First-principles data

Within r²SCAN, CaMg5Pd2 (space group Immm) is found to have a 4d orbital population per Pd atom (occupied states) of 9.7 and an occupied Pd 4d band center relative to the Fermi level of -3.25 eV. Within r²SCAN+rVV10, Ti4CaTe8 (space group R-3m) is found to have a 3d orbital population per Ti atom (occupied states) of 2.8, an occupied Ti 3d band center relative to the Fermi level of -2.32 eV, a 5s orbital population per Te atom (occupied states) of 1.8, an occupied Te 5s band center relative to the Fermi level of -11.37 eV, a 5p orbital population per Te atom (occupied states) of 4.6 and an occupied Te 5p band center relative to the Fermi level of -2.98 eV. In4MgLaO8 (space group R3m) was studied in r²SCAN, where its 5d orbital population per La atom (occupied states) equals 1.2, its occupied La 5d band center relative to the Fermi level equals -5.52 eV, its 4f orbital population per La atom (occupied states) equals 0.2, its occupied La 4f band center relative to the Fermi level equals -4.88 eV, its 5s orbital population per In atom (occupied states) equals 0.7 and its occupied In 5s band center relative to the Fermi level equals -7.29 eV. Within r²SCAN, Sn4CuIr (space group I41/amd) is found to have a 5d orbital population per Ir atom (occupied states) of 8.2, an occupied Ir 5d band center relative to the Fermi level of -3.01 eV, a 3d orbital population per Cu atom (occupied states) of 9.7, an occupied Cu 3d band center relative to the Fermi level of -3.80 eV, a 5s orbital population per Sn atom (occupied states) of 1.5 and an occupied Sn 5s band center relative to the Fermi level of -7.64 eV.